monoclinic Li3Nd2SmTe6 (C2/m)
functional: r2SCAN+rVV10
remark: 4f levels left out
hull distance: 3 meV atom⁻¹
mass density: 5.68 g/cm³
ΔH_f (incl. SOC): -1.515 eV/atom

SbH4PO4F6 (C2/c)
functional: r2SCAN+rVV10
hull distance: 0.0 meV atom⁻¹
cohesive energy (E_coh): 4.03 eV/atom
mass density: 3.15 g/cm³
ΔH_f (incl. SOC): -2.004 eV/atom

Zn(HSeO3)2 (P21/c)
functional: r²SCAN
hull distance: 0.0 meV atom⁻¹
cohesive energy (E_coh): 3.59 eV/atom
mass density: 4.03 g/cm³

Ba3CeMn2O9 (P-3m1)
functional: r2SCAN+U
hull distance: 67 meV atom⁻¹
mass density: 6.62 g/cm³

triclinic V2(PO4)3 (P-1)
functional: r2SCAN+U
hull distance: 25 meV atom⁻¹
mass density: 2.99 g/cm³

monoclinic vanadyl arsenate (VO(AsO4)) (P2_1/c)
functional: r2SCAN+rVV10
hull distance: 0.0 meV atom⁻¹
cohesive energy (E_coh): 5.08 eV/atom
mass density: 4.16 g/cm³

orthorhombic zinc metastannate (ZnSnO3) (Pnma)
functional: r²SCAN
hull distance: 73 meV atom⁻¹
cohesive energy (E_coh): 4.35 eV/atom
mass density: 7.01 g/cm³
ΔH_f (incl. SOC): -1.698 eV/atom

monoclinic SrAsSe3 (P2_1/c)
functional: r2SCAN+rVV10
hull distance: 13 meV atom⁻¹
cohesive energy (E_coh): 3.64 eV/atom
mass density: 4.77 g/cm³